Simulation summary

According to r²SCAN+rVV10, amorphous Si40Al36La24 oxide (remark: a learned potential made the glass) has a mass density (ρ) of 3.775 g/cm3, a Young's modulus of 81.256 GPa, an avg. CN of cations of 4.845, an average nearest-neighbor bond length of 1.993 Å and a formation energy per atom of -3.272 eV per atom.
At the DFT (r2SCAN) level, cubic ZnNiV₆ (Pm-3) shows a calculated density of 6.86 g/cm3, an energy above the convex hull of competing phases of 26 meV per atom, a cohesive energy Ec of 4.35 eV per atom and a density of states at the Fermi level of 1.34 per eV per atom.
At the r²SCAN+U level, trigonal Cr₂ScBaO₈ (P-3m1) shows a calculated density of 3.57 g/cm3.
According to DFT (PBEsol), rhombohedral Sc₃BN (R-3m) has a calculated density of 3.60 g/cm3, an energy above the convex hull of competing phases of 22 meV per atom and a density of states at the Fermi level of 0.71 per eV per atom.
At the r²SCAN+rVV10 level, Sc2Te2Se (Fdd2) shows a calculated density of 5.07 g/cm3.
According to DFT (r2SCAN), orthorhombic La₄Se₃SF₄ (Fmm2) has a calculated density of 5.921 g/cm3, a nearest-neighbor distance averaged over all atoms of 2.662 Å, an a-axis length of 8.329 Å, a b-axis length of 8.372 Å, a lattice constant c of 14.49 Å and an average distance from S to its 12 nearest neighbors of 3.180 Å.
At the r²SCAN+rVV10 level, tetragonal ordered Sr₀.₈Ca₀.₂Cl₂ (I4/m) shows a calculated density of 3.02 g/cm3, an energy above the convex hull of competing phases of 19 meV per atom and a cohesive energy Ec of 4.43 eV per atom.
According to r²SCAN+rVV10, non-crystalline Ge₀.₄₈Se₀.₃₂S₀.₂ (remark: a learned potential made the glass) has a mass density (ρ) of 4.32 g/cm3.